First-principles data

Calculations on CsTlPdSe2 [Imm2, orthorhombic] with HSE06 yield a unit cell volume (Z = 2) of 313.9 Å³.

Calculations on InZr4N3 [P6_3/mmc, hexagonal] with r2SCAN yield a conventional cell volume (Z = 2) of 235.4 Å³.

Calculations on Ca2Ni3O8 [C2/m, monoclinic] with r2SCAN+rVV10 yield a volume of the conventional unit cell (Z = 2) of 284.4 Å³.

With PBEsol, we obtain for Cd4HgTe2Se3 [Cm] a volume of the conventional unit cell (20 atoms) of 614.9 Å³ and a volume per atom of 30.75 Å³.

Calculations on ZrV2S5 [C2/m] with r2SCAN+rVV10 yield a unit cell volume of 572.2 Å³ and a number of atoms in the cell of 32.

Calculations on SrBr2 [Pnma, orthorhombic] with TM yield a unit cell volume of 408.1 Å³ and a number of atoms in the cell of 12.

Calculations on Ru7Pt [P4/mmm] with SevenNet-0 (machine-learned potential) yield a conventional cell volume (8 atoms) of 113.8 Å³.

With r2SCAN, we obtain for ZrBe2H2 [P6/mmm, hexagonal] a unit cell volume of 41.65 Å³, a number of formula units Z of 1 and a volume per atom of 8.330 Å³.